{"compound": "monoclinic Bi2IrI3", "space_group": "#12", "method": "r2SCAN+rVV10", "E_form [eV atom⁻¹]": -0.2}
{"compound": "bilayer Ruddlesden-Popper Sr3Mo2O7", "method": "r2SCAN meta-GGA", "mass per unit volume [g/cm³]": 5.78, "E_compound − E_competing phases [meV per atom]": 0, "cohesive energy (E_coh) [eV atom⁻¹]": 5.75, "electronic DOS g(EF) [per eV per atom]": 0.31}